| formula | symmetry | functional | result |
|---|---|---|---|
| RbKZn2Cl6 (rubidium potassium zinc chloride) | C2/c | r2SCAN+rVV10 | unit cell volume 1270 Å³; number of formula units Z 4 |
| CaPb2Te3 (calcium lead telluride) | I4/mmm | MS2 | volume of the unit cell 398.1 Å³; number of formula units Z 2 |
| La2YPd2AgIn3 | Amm2 | r2SCAN | volume of the conventional unit cell (Z = 2) 430.4 Å³; volume per atom 23.91 Å³ |
| tungsten (W) | Ibam | MACE-MPA-0 (machine-learned potential) | unit cell volume 199.8 Å³; number of atoms in the cell 12 |
| Ba2ZnF6 | Cmce | r2SCAN | unit cell volume (Z = 4) 542.9 Å³ |
| V2Ta4C3N3 | P3m1 | LDA | unit cell volume (12 atoms) 121.3 Å³ |
| Mg2ZnO3 (magnesium zinc oxide) | Immm | SevenNet-l3i5 (machine-learned potential) | cell volume V (Z = 2) 118.1 Å³; volume per atom 9.840 Å³ |
| Ti2CN | I41/amd | HSE06 | unit cell volume (16 atoms) 154.0 Å³ |
| AuAgIn2Te4 (gold silver indium telluride) | Fmm2 | MS-PBEl | cell volume V 1074 Å³; number of formula units Z 4 |
| CaAu2SiS4 | I222 | HSE06 | cell volume V 394.0 Å³; number of atoms in the cell 16 |
| SrPb2Se3 | P-3m1 | PET-MAD-S 1.6 (machine-learned potential) | cell volume (6 atoms) 180.2 Å³ |
| Ni-Pt-Cu compound NiPt3Cu8 | P-3m1 | EAM (force field) | volume of the conventional unit cell (Z = 1) 144.1 Å³ |
| Mg-Zr-Al compound MgZr6Al | P4/mmm | LDA | unit cell volume (Z = 1) 163.1 Å³ |
| GePb7C7Sn | P3m1 | PBE | unit cell volume 325.3 Å³; number of formula units Z 1 |
| CdSr2RhO5 (cadmium strontium rhodium oxide) | Immm | PBEsol | cell volume (18 atoms) 251.7 Å³ |
| MgZn3SnO6 (magnesium zinc tin oxide) | R3m | SevenNet-l3i5 (machine-learned potential) | cell volume V (hexagonal axes, 33 atoms) 407.5 Å³; volume per atom 12.35 Å³ |
| Ru-Ni compound Ru5Ni | P-3m1 | SevenNet-l3i5 (machine-learned potential) | cell volume V (12 atoms) 164.9 Å³ |
| TiWGeSi3 | C2 | PET-OMat-S (machine-learned potential) | cell volume V 172.0 Å³; number of atoms in the cell 12; volume per atom 14.33 Å³ |
| orthorhombic silicon diselenide | - | r2SCAN+rVV10 | unit cell volume (Z = 4) 335.4 Å³ |
| SnGe3 (tin germanide) | R3m | SevenNet-0 (machine-learned potential) | cell volume (hexagonal axes, 12 atoms) 323.0 Å³ |
| Mg2Zn3HgO6 (magnesium zinc mercury oxide) | C2 | r2SCAN | unit cell volume 250.5 Å³; number of formula units Z 2 |
| Mg5Zn3O8 | R3m | rigid-ion Morse (force field) | cell volume (hexagonal axes) 452.3 Å³; number of formula units Z 3; volume per atom 9.423 Å³ |
| Ba-Pt-Au-Zn compound Ba2PtAuZn | P21/m | r2SCAN | unit cell volume (10 atoms) 295.3 Å³ |
| Na2PbNpO6 | P21/c | r2SCAN | unit cell volume 267.0 Å³; number of atoms in the cell 20; volume per atom 13.35 Å³ |